We ran PBE+U on SrMn2O5 (space group C2) and found that its unit cell volume is 564.5 Å³, its number of formula units Z is 6 and its volume per atom is 11.76 Å³.
When monoclinic SnGe3Te4 (space group #8) is calculated with GGA-PBEsol, the volume of the unit cell is 435.8 Å³, the number of formula units Z is 2 and the volume per atom is 27.24 Å³.
We ran r²SCAN on monoclinic Cd4Hg2SeTe5 (space group #8) and found that its unit cell volume is 824.3 Å³, its number of atoms in the cell is 24 and its volume per atom is 34.35 Å³.
When CsCl-type RuZr is calculated with PET-OMat-S (machine-learned potential), the unit-cell volume is 34.99 Å³ and the number of formula units Z is 1.
When spinel LiTi2S4 is calculated with AM05, the unit cell volume is 1022 Å³ and the number of atoms in the cell is 56.
When monoclinic Fe4CoAs2Se2 (space group #8) is calculated with r²SCAN, the cell volume V is 293.8 Å³ and the number of formula units Z is 2.
When stishovite (silica) is calculated with non-SCC DFTB (tight binding), the cell volume is 44.88 Å³ and the number of atoms in the cell is 6.
When TaTiW6 (space group Cmmm) is calculated with r²SCAN, the cell volume (16 atoms) is 256.6 Å³ and the volume per atom is 16.04 Å³.
When Sc3AlO (space group P63/mmc) is calculated with HSE, the cell volume is 170.8 Å³ and the number of formula units Z is 2.
We ran r²SCAN on TiNb2Co8Al (space group Fmm2) and found that its unit-cell volume is 1140 Å³, its number of formula units Z is 8 and its volume per atom is 11.87 Å³.
We ran mBEEF on Cd4Se2STe (space group Pm) and found that its unit cell volume is 238.9 Å³, its number of formula units Z is 1 and its volume per atom is 29.86 Å³.
We ran GGA-PBEsol on monoclinic Ta2WMo3P2 (space group #5) and found that its cell volume is 474.2 Å³ and its number of formula units Z is 4.